Calculated properties

Formula; Space group; System; Method; Remark; Result
YMgPdCu; F-43m; -; DFT (r2SCAN); -; "bare plasma frequency ωpl 6.23 eV; Fermi velocity vF (rms) 6.77 ×10⁵ m/s; bulk resistivity × electron mean free path 9.15 ×10⁻¹⁶ Ω m²"
orthorhombic CaY2O4; Pnma; -; DFT (r2SCAN); -; gravimetric heat capacity at constant volume (298 K) 0.512 J g⁻¹ K⁻¹
orthorhombic VRuIrPt; Pmmm; -; DFT (r2SCAN); -; bulk elastic modulus 314 GPa
tetragonal Ga5Bi2AsSb2; I-4m2; -; revTPSS; -; ΔEf -0.03 eV atom⁻¹
BiGaO3(001) [Pcca]/Si(110) [Fd-3m] interface; -; -; r²SCAN+rVV10 with HSE06 band edges; -; "VBO (BiGaO3 relative to Si) -1.80 eV; CBO (BiGaO3 relative to Si) 0.0226 eV"
orthorhombic Ga4BiAs3; Amm2; p-type transport; r²SCAN with spin–orbit coupling; The undoped crystal's own electrons and holes change the coefficient by 10 μV/K or more up to 10¹⁹ per cm³ at 300 K, up to 10²⁰ at 600 K and up to 10²⁰ at 900 K, and the second set's often at heavier doping and lower temperature too. Those values, of which some even have their sign reversed, hang on the overlap, and on giving electrons and holes the same relaxation time. r2SCAN can close a real gap. HSE06 gives these bands a gap of 0.04 eV; "peak τ-scaled power factor σS²/τ at room temperature 5.2 ×10¹⁰ W/(m K² s); peak τ-scaled power factor σS²/τ at 600 K 9.9 ×10¹⁰ W/(m K² s); peak τ-scaled power factor σS²/τ at 900 K 16 ×10¹⁰ W/(m K² s)"
monoclinic Cd2Ge2AsP3; C2; -; DD-r²SCANH with spin-orbit coupling; -; calculated band gap 1.43 eV
tetragonal Ba4SbTe2I; I4/mmm; -; hybrid DFT (HSE06); -; ΔEf -1.83 eV atom⁻¹
tetragonal SrZr2Pt2; I4/mmm; -; DFT (PBEsol); -; electron-phonon resistivity at 300 K 19.9 μΩ cm
amorphous Hf51Ti28Si14La7 oxide; -; -; r²SCAN+rVV10; a learned potential made the glass; "volumetric mass density 6.737 g cm⁻³; elastic modulus (E) 119.911 GPa; mean cation coordination number 5.905; mean bond length 2.049 Å; formation energy -3.501 eV atom⁻¹"
Ta4Fe3; I4/mmm; -; r²SCAN with spin–orbit coupling; -; "magnetic anisotropy constant K -2.69 MJ/m³; magnetocrystalline anisotropy energy -0.59 meV per magnetic atom; spin contribution to the magnetization 0.44 T"
rhombohedral Y8GeAs4S3; R-3m; -; DFT (r2SCAN); -; DOS at EF 0.21 per eV per atom
rhombohedral Ca2LaNbO6; R3; at T = 600 K; DFT (r2SCAN); -; "wavenumber below which vibrational modes carry 50% of the heat current 48 cm-1; wavenumber below which vibrational modes carry 90% of the heat current 184 cm-1"
SrTi3O4; P-1; -; r²SCAN+U; -; "ρ_calc 4.52 g cm⁻³; E_compound − E_competing phases 103 meV per atom"
4H SiC(11-20) on SiO2(10-10) [P3221]; -; -; r²SCAN+rVV10; -; "work of separation 3.15 J m⁻²; minimum distance across the interface d_min 1.64 Å; interfacial dipole 0.407 eV"
HfS2; R-3m; Nb on Hf's site; r²SCAN+rVV10 with HSE06 band edges; -; "E_ZPL (hole capture, initial charge 0) 0.95 eV; relaxation energy E_rel (hole capture, initial charge 0) 0.31 eV; average phonon energy for hole capture in charge state 0 31 meV; HR factor S, lower limit (h⁺ capture, charge state 0) 9.9; classical barrier for nonradiative hole capture in charge state 0 0.34 eV; luminescence band maximum for radiative capture of a hole by the defect with charge 0 0.64 eV"
rhombohedral InRuF6; R-3; -; DFT (r2SCAN); without LO-TO splitting; highest phonon wavenumber at q = 0 (without LO–TO splitting) 594 cm-1
Ca2Ag3RuO6; C2/m; -; DFT (r2SCAN); -; me* 2.30 m_e
monoclinic Sr4LaTi5O15; C2/m; -; r²SCAN+U; -; "magnetization 0.036 T; spin polarization P at the Fermi energy 57 %"
tetragonal ZrRu2IrB; P4/mmm; -; DFT (r2SCAN); -; "interband contribution to ε2 at 3 eV 36; interband contribution to ε2 at 5 eV 12"
monoclinic K2HgTeSe; P21/m; -; hybrid DFT (HSE06); -; "calculated direct gap Eg^dir 1.67 eV; calculated band gap with SOC 1.47 eV; calculated lowest direct bandgap including spin-orbit interaction 1.57 eV"
monoclinic CoVSe3; P21/m; -; DFT (r2SCAN); -; "ρ_calc 6.560 g cm⁻³; average nearest-neighbor distance 2.384 Å; lattice parameter a 6.339 Å; b 3.455 Å; unit-cell parameter c 8.343 Å; angle β between the conventional lattice vectors a and c 106.0 °"
Li2MoCl6; R-3; -; r²SCAN+U+rVV10; -; "exfoliation energy 12.4 meV Å⁻²; energy of exfoliation 46 meV per atom; single-layer ionization energy (IE) 7.64 eV; E_vac − E_CBM (monolayer) 6.45 eV"
Zr2TaNbO8F2; P2; +0.75% biaxial strain in the (001) plane; hybrid DFT (HSE06); -; "lattice parameter a 6.245 Å; b 4.153 Å; unit-cell parameter c 7.206 Å; ρ_calc 5.529 g cm⁻³; average nearest-neighbor distance 1.941 Å; minimum distance from Zr to its nearest neighbors 2.028 Å"
monoclinic Ni2Ge3O8; C2/m; -; r²SCAN+U; -; magnetization M 0.00 μ_B/atom
hexagonal LuRhSn; P-62m; -; DFT (r2SCAN); -; DOS at the Fermi level (SOC included) 0.54 per eV per atom
Ag(111) [Fm-3m] deposited on B(01-12) [R-3m], coincidence cell 4; -; -; r²SCAN+rVV10 with HSE06 band edges; this method failed a lab check: a barrier's change between two metals on one substrate; "electron injection barrier 1.51 eV; hole injection barrier 0.545 eV"
tetragonal ScMg4Zn5; P4/mmm; -; DFT (r2SCAN); -; "Vzz(Sc) 0.77 ×10²¹ V/m²; quadrupole asymmetry parameter for scandium 0.00; magnitude of the Sc quadrupole coupling constant 4.10 MHz; highest nuclear quadrupole resonance frequency of scandium 0.879 MHz"
(10-11)-oriented hexagonal Y10Sn3Sb3 surface; P-62m; top layer a half layer of YSn, then Y; DFT (r2SCAN); -; "outward relaxation of surface Sn atoms relative to the slab center -0.01 Å; outward relaxation of surface Y atoms relative to the slab center -0.38 Å"
vacancy-ordered double perovskite Rb2PtI6; -; -; hybrid DFT (HSE06); -; "electronic part of the relative permittivity (εel) 4.88; refractive index 2.21; optical birefringence 0.000; R (below Eg) 0.142; electronic contribution to the polarizability 47.0 Å³ per formula unit"
AgOs2F12; P-1; -; r²SCAN+rVV10; -; DOS at the Fermi level (SOC included) 0.32 per eV per atom
Li13P4N10Cl3; Fm-3m; -; hybrid DFT (HSE06); -; "electronic part of the relative permittivity (εel) 3.32; refractive index 1.82; optical birefringence 0.000; R (below Eg) 0.085; electronic contribution to the polarizability 34.6 Å³ per formula unit"